compound, symmetry, case, theory, remark, result
P21/c Ba3P14(010) on an I4/mmm CaO2(001) substrate, -, -, r2SCAN+rVV10 with HSE06 band edges, -, valence band step from CaO2 to Ba3P14 1.73 eV; conduction band step from CaO2 to Ba3P14 -0.950 eV
NaPd2PtSi2, Imm2, -, DFT-r2SCAN, -, small-sphere absorption in water over the 400–700 nm range 21 μm²/μm³; small-sphere absorption in water over the 700–1350 nm range 5.3 μm²/μm³
Mg6Pb2Ge, Immm, -, DFT-r2SCAN, -, "density-of-states mass of conduction electrons 0.48 m_0; 300 K effective density of conduction-band states NC 8.3e+18 cm⁻³; splitting between the lowest and second-lowest conduction bands 0.17 eV; hole effective mass 0.23 m_0; m*_DOS,h 0.61 m_0; effective density of states for holes at T = 300 K 1.2e+19 cm⁻³"
AgIn2AsSe2, I-4m2, "(100) surface, 8.5 Å film", DFT-r2SCAN, -, surface energy per unit area 0.45 J/m2
K2AgPa2Se6, C2/c, -, r2SCAN+rVV10, -, net spin moment 0.09 Bohr magnetons per atom
BaNiF4 (barium nickel tetrafluoride), Cmc21, "(100) facet, terminated by half a layer of BaNiF4, with BaNiF4 beneath", r2SCAN+U, -, local magnetic moment of the topmost Ni atoms 1.70 μB
InAl4P3Bi2, R3m, -, DFT-PBEsol, -, "minimum optical phonon frequency ω_min at the Γ point (imaginary modes negative) 26.28 cm⁻¹; average κL at 300 K 8.543 W/m-K; κL (⊥ c, 300 K) 11.14 W/m-K; directionally averaged lattice thermal conductivity at 300 K without isotope scattering 8.546 W/m-K"
Na3OCl, Pm-3m, holes, HSE06 + SOC, "The holes are so heavy that they may hop rather than move in bands, which the calculation assumes", maximum power factor divided by relaxation time at 300 K 22 ×10¹⁰ W/(m K² s); maximum power factor divided by relaxation time at 600 K 34 ×10¹⁰ W/(m K² s); maximum power factor divided by relaxation time at 900 K 36 ×10¹⁰ W/(m K² s)
Bi4V2O11, P21, -, DFT-r2SCAN, -, mean Bader basin volume V_Bader of Bi 20.9 Å^3; mean Bader basin volume V_Bader of V 7.6 Å^3; mean Bader basin volume V_Bader of O 16.5 Å^3
Y3Mg4Au4, Immm, -, DFT-r2SCAN, -, number of electrons in occupied 4d states per Y atom 2.3; band center ε_4d − EF of occupied Y states -2.20 eV; number of electrons in occupied 5d states per Au atom 9.7; band center ε_5d − EF of occupied Au states -5.17 eV
WOBr4 (tungsten tetrabromide oxide), I4, -0.75% (001) biaxial strain, DFT (LDA), doubtful, me* 0.57 m_0
Cs2ReCl6, Fm-3m, at 300 K, r2SCAN+rVV10, -, phonon frequency below which 50% of the heat is carried for a grain size of 100 nm 32 cm⁻¹; phonon frequency below which 90% of the heat is carried for a grain size of 100 nm 59 cm⁻¹
LaAgTa2O7, I-4m2, -, DFT-r2SCAN, -, max. longitudinal piezo coefficient e 0.48 C/m2; abs(dh) 0.0 pC/N; largest squared electromechanical coupling coefficient for thickness vibration 0.5 %
Bi4InS7, Cm, -, r2SCAN+rVV10, -, mean Bader basin volume V_Bader of Bi 22.9 Å^3; mean Bader basin volume V_Bader of In 16.3 Å^3; mean Bader basin volume V_Bader of S 27.0 Å^3
V4Pt5Ge5, I-4, -, DFT-r2SCAN, -, formation enthalpy -0.46 eV/atom
Ba3Ir, Cmmm, -, r2SCAN+rVV10, -, formation enthalpy -0.12 eV/atom
Mg6MnO8, Fm-3m, uniaxial strain ∥ [001]: +0.5%, PBE0-1/3, -, maximum atom-resolved spin moment 3.044 μB
Fr2AgInI6, Fm-3m, -, r2SCAN+rVV10, -, volume per atom 41.2 Å³ per atom
β-beryllium dichloride, -, -, DFT-r2SCAN, -, Bader partial charge averaged over Be sites 1.72 e; Bader partial charge averaged over Cl sites -0.86 e
Mg2Pd6BP, P-1, -, DFT-r2SCAN, -, shear elastic modulus 29.8 GPa; elastic modulus (E) 83.1 GPa; Poisson's ratio ν 0.39; calculated density 8.05 g/cm^3; K 124 GPa; Ranganathan–Ostoja-Starzewski anisotropy index 3.1
Ra2ZrSnO6, Fm-3m, +2% (001) biaxial strain, LC-ωPBE, -, calculated band gap 10.82 eV
Sr4CoPd3As4, P63/mmc, "double counting: fixed, bands: r2scan, kelvin: 600", r2SCAN+DMFT at 600 K with a fixed double counting, -, magnetic-ion PDOS normalized to the total DOS at the poorer DMFT gap edge (0 when the gap is absent or determined by a wide band) 0.00 %
La2Ir4CuAs3, P-4m2, -, DFT-r2SCAN, -, unscreened Drude plasma energy 2.93 eV; smallest principal value of unscreened ħω_p 1.96 eV; lowest plasmon frequency 15.35 eV; opaque-surface solar absorptance α_sol 50 %; luminous transmittance of a 10 nm thick film 24 %; spectral width of the indefinite-permittivity range 0.00 eV
C7H12O2, P21, -, r2SCAN+rVV10 shifted to the HSE06 gap, -, direct absorption edge (α = 1 μm⁻¹) 6.89 eV; calculated energy difference ΔE (absorption onset minus band gap) 0.21 eV; direct absorption edge (α = 10 μm⁻¹) 7.49 eV; absorption coefficient at 589 nm from direct transitions 0.00 per μm; photovoltaic efficiency limit of a 0.5 μm film from direct optical transitions 0.0 %